First-principles data

- K2LiInAs2 in Cmce, No. 64, point defect V_{As}, site 8f at 0 0.1 0.23: HSE06 (remark: further charges may be stable) transition level above valence band (+1/0) 1.17 eV, transition level below conduction band (+1/0) 0.25 eV, transition level above valence band (0/-1) 1.30 eV, transition level below conduction band (0/-1) 0.12 eV
- Na6PtGe2 in R-3m, No. 166: r2SCAN energy of formation -0.24 eV per atom